DFT results

tetragonal NiO6TeTi in P4_2nm, temperature: 300
functional: Boltzmann equation in r2SCAN+U
mean phonon Γ/ω at room temperature (r2SCAN+U BTE): 1.23 %
κC/(κP + κC) at room temperature (r2SCAN+U phonon BTE): 2.47 %

triclinic Cl5CuTe in P-1
functional: Boltzmann equation in r2SCAN+U+rVV10
mean phonon Γ/ω at room temperature (r2SCAN+U BTE): 8.40 %